DFT results

When Au3TaSeTe3 (R3m) is calculated with r2SCAN+D3(BJ), the hole effective mass (harmonic mean over directions) is 0.298 m_e. When Cs2CdHfTe4 (Fddd) is calculated with r2SCAN+rVV10, the V_zz at the Cs nucleus is 2.82 ×10²¹ V/m², the Cs quadrupolar asymmetry parameter η_Q is 0.24, the magnitude of e²qQ/h at the Cs site is 0.234 MHz, the highest ν_NQR(Cs) is 0.050 MHz, the V_zz at the Cd nucleus is -5.20 ×10²¹ V/m² and the Cd quadrupolar asymmetry parameter η_Q is 0.03. When an O-on-N antisite defect complexed with a N-site vacancy in Si2N2O (Cmc21) is calculated with PBE0, the transition level ε(2+/0) measured from the VBM is 2.36 eV, the transition level ε(0/-) measured from the VBM is 5.66 eV and the transition level ε(-/2-) measured from the VBM is 5.91 eV. We ran r²SCAN on CrTaO4 (Pmmm) (remark: the magnetic order is undecided) and found that its net spin moment is 0.49 Bohr magnetons per atom. We ran r2SCAN+rVV10 on MgSb2Te4 (R-3m) and found that its average Bader charge of Mg is 1.62 e, its average Bader charge of Sb is 0.65 e and its average Bader charge of Te is -0.73 e. When the CaxPb1−xHfO3 (x = 0.5)/SrxPb1−xSnO3 (x = 0.5) heterojunction grown on Ca0.5Pb0.5HfO3(001) is calculated with a dielectric-dependent hybrid + SOC (remark: this method failed a lab check: barrier for electrons), the CBM of Sr0.5Pb0.5SnO3 relative to Ca0.5Pb0.5HfO3 is -1.641 eV. When Ca4Se3S (P4/mmm) (for T = 300 K) is calculated with r2SCAN+rVV10, the lattice component of thermal conductivity (κ_l) is 13 W/m-K, the monoisotopic lattice thermal conductivity is 14 W/m-K, the lattice thermal conductivity at a grain size of 100 nm is 7.5 W/m-K, the thermal diffusivity of the lattice is 8.3 mm²/s, the volumetric heat capacity at constant volume is 1.56 MJ/(m³ K) and the heat-capacity-weighted anharmonic phonon linewidth as a percentage of frequency is 0.84. When Mn3Cr2O8 (C2/m) is calculated with r2SCAN+U, the bulk modulus B is 137 GPa. We ran r²SCAN on K2Li4AsP (Pmm2) and found that its energy above hull (E_hull) is 5 meV per atom, its cohesive energy (E_coh) is 2.47 eV atom⁻¹ and its density is 1.96 g/cm3. We ran GGA-PBEsol on PbNb2GaSb2 (P-4m2) and found that its ΔE_f is -0.15 eV atom⁻¹. When Ba4Au (Pm-3m) is calculated with r²SCAN, the interband part of Im ε(ω) at a photon energy of 3 eV is 2.1 and the interband part of Im ε(ω) at a photon energy of 5 eV is 2.7. We ran r²SCAN on the (11-20) surface of Sr7Zr(BO3)6 (R-3) (ending in O over half a plane of Sr and Sr, from the bulk band edges) and found that its surface electron affinity (EA) is -0.29 eV. When Pd8AgZn2 (C2/m) is calculated with r²SCAN, the interband part of Im ε(ω) at a photon energy of 3 eV is 11 and the interband part of Im ε(ω) at a photon energy of 5 eV is 5.3. We ran r2SCAN+U on KNaMnSi4O10 (P-1) and found that its electron effective mass for density of states calculations is 0.53 m_e, its conduction band effective density of states N_c at 300 K is 9.6e+18 cm⁻³, its energy separation to the next conduction band of the same spin is 1.54 eV, its hole mass is 18 m_e, its DOS effective mass m*_DOS (holes) is 13 m_e and its effective valence band density of states (300 K) is 1.2e+21 cm⁻³. When Ga2VMoO6 (C2/c) is calculated with r2SCAN+U, the bulk-to-shear modulus ratio is 3.02, the longitudinal wave velocity is 6.52 km/s, the transverse sound velocity is 3.12 km/s, the mean sound speed is 3.51 km/s, the Debye characteristic temperature is 453 K and the minimum lattice contribution to the thermal conductivity is 1.3 W/m-K. We ran r²SCAN on MgZn3S4 (Pm) and found that its V_zz at the Mg nucleus is 0.21 ×10²¹ V/m², its Mg quadrupolar asymmetry parameter η_Q is 0.96, its magnitude of e²qQ/h at the Mg site is 1.02 MHz and its highest ν_NQR(Mg) is 0.271 MHz. We ran r2SCAN+rVV10 on Hg2SO4 (P2/c) and found that its electron effective mass at 7° from the a axis is 0.23 m_e, its m_e* at 7° from the ab-plane normal is 0.61 m_e and its effective electron mass in the b direction is 0.66 m_e. When Ni2Pd3Zn (Cmmm) is calculated with r2SCAN + SOC, the spin magnetization is 0.31 T. We ran r2SCAN+D3(BJ) on VS2 (R-3m) ((0001) in-plane biaxial strain of -1.6%) and found that its atomic volume is 16.8 Å^3/atom. When YInSe3 (P3m1) is calculated with r2SCAN+rVV10, the constant-volume specific heat capacity at 298 K is 0.271 kJ/(kg K). When La(HSO4)3 (P63) is calculated with r2SCAN + SOC, the spin-splitting energy ΔE (VB) is 0.00 meV and the CB spin splitting is 2 meV. When a sheet of SnAsSe3 (P63mc) (3 layers) is calculated with r2SCAN+D3(BJ), the cleavage energy is 0.36 J/m2. When SmDyS2I2 (Pmm2) is calculated with r2SCAN+rVV10 shifted to the HSE06 gap (remark: 4f levels left out), the lowest photon energy with direct absorption coefficient α_dir ≥ 1 μm⁻¹ is 3.71 eV, the theoretical onset–gap separation (E_onset − E_gap) is 0.24 eV, the lowest photon energy with direct absorption coefficient α_dir ≥ 10 μm⁻¹ is 3.92 eV, the α at 589 nm (direct transitions only) is 0.00 per μm and the ideal solar cell efficiency for a 0.5 μm thick absorber with direct absorption only is 0.5 %. We ran HSE on Ga incorporated on the Hg sublattice in Cd2HgS2Se (Cmc21) (1 out of 6) and found that its theoretical largest eigenvalue gap in the neighborhood of the Fermi level is 1.301 eV and its theoretical HOMO-LUMO gap is 0.000 eV.